Calculations on DyNiIn (P$\bar{6}$2m) with r²SCAN yield an energy above hull of 5 meV/atom, a states at Fermi level of 0.91 per eV per atom, an unenhanced Sommerfeld coefficient of 6.42 mJ/(mol K²) and a density of 9.40 g/cm³.

With r²SCAN, we obtain for ZrV$_5$Mo$_6$ (Immm) an energy above hull of 91 meV/atom, a cohesive energy of 5.28 eV/atom, a states at Fermi level of 0.80 per eV per atom, an unenhanced Sommerfeld coefficient of 22.6 mJ/(mol K²) and a density of 8.54 g/cm³.

Calculations on BaSn$_3$Sb$_2$ (C2/m) with r2SCAN+rVV10 yield an energy above hull of 79 meV/atom, a cohesive energy of 3.41 eV/atom, a states at Fermi level of 0.38 per eV per atom, an unenhanced Sommerfeld coefficient of 5.34 mJ/(mol K²), a density of 6.38 g/cm³ and a formation energy with spin-orbit coupling of -0.375 eV/atom.

Calculations on ScRhSi (Pnma) with r²SCAN yield an energy above hull of 0.0 meV/atom, a cohesive energy of 5.89 eV/atom, a states at Fermi level of 0.35 per eV per atom, an unenhanced Sommerfeld coefficient of 2.46 mJ/(mol K²) and a density of 6.12 g/cm³.

Calculations on Sc3RuZn8 (P3m1) with r²SCAN yield an energy above hull of 29 meV/atom, a cohesive energy of 2.88 eV/atom, a states at Fermi level of 0.55 per eV per atom, an unenhanced Sommerfeld coefficient of 15.5 mJ/(mol K²) and a density of 6.77 g/cm³.

Calculations on Sr$_3$YSn$_6$ (R$\bar{3}$c) with r²SCAN yield an energy above hull of 69 meV/atom, a cohesive energy of 3.53 eV/atom, a states at Fermi level of 0.52 per eV per atom, an unenhanced Sommerfeld coefficient of 12.2 mJ/(mol K²), a density of 5.60 g/cm³ and a formation energy with spin-orbit coupling of -0.626 eV/atom.

With r²SCAN, we obtain for CaIr$_2$GaP (P4/nmm) an energy above hull of 3 meV/atom, a cohesive energy of 5.37 eV/atom, a states at Fermi level of 0.39 per eV per atom, an unenhanced Sommerfeld coefficient of 4.60 mJ/(mol K²), a density of 10.42 g/cm³ and a formation energy with spin-orbit coupling of -0.841 eV/atom.

With r²SCAN, we obtain for TaMoIr$_6$ (P4/mmm) an energy above hull of 40 meV/atom, a cohesive energy of 7.56 eV/atom, a states at Fermi level of 0.48 per eV per atom, an unenhanced Sommerfeld coefficient of 9.04 mJ/(mol K²), a density of 20.29 g/cm³ and a formation energy with spin-orbit coupling of -0.513 eV/atom.

With r²SCAN, we obtain for Ca$_3$PdSn$_3$Ge$_2$ (P$\bar{6}$2m) an energy above hull of 24 meV/atom, a cohesive energy of 3.75 eV/atom, a states at Fermi level of 0.35 per eV per atom, an unenhanced Sommerfeld coefficient of 7.38 mJ/(mol K²), a density of 5.67 g/cm³ and a formation energy with spin-orbit coupling of -0.647 eV/atom.

With r²SCAN, we obtain for LiYNi$_2$Ge$_2$ (P$\bar{3}$m1) an energy above hull of 0.0 meV/atom, a cohesive energy of 4.43 eV/atom, a states at Fermi level of 0.49 per eV per atom, an unenhanced Sommerfeld coefficient of 6.96 mJ/(mol K²) and a density of 6.42 g/cm³.

Calculations on PdCr$_2$Te$_4$ (Fd$\bar{3}$m) with r2SCAN+rVV10 yield an energy above hull of 57 meV/atom, a cohesive energy of 3.51 eV/atom, a states at Fermi level of 0.45 per eV per atom, an unenhanced Sommerfeld coefficient of 7.49 mJ/(mol K²), a density of 6.76 g/cm³ and a formation energy with spin-orbit coupling of -0.368 eV/atom.

With r²SCAN, we obtain for Sc$_2$ZrRu (Immm) an energy above hull of 32 meV/atom, a cohesive energy of 5.36 eV/atom, a states at Fermi level of 0.67 per eV per atom, an unenhanced Sommerfeld coefficient of 6.28 mJ/(mol K²) and a density of 5.85 g/cm³.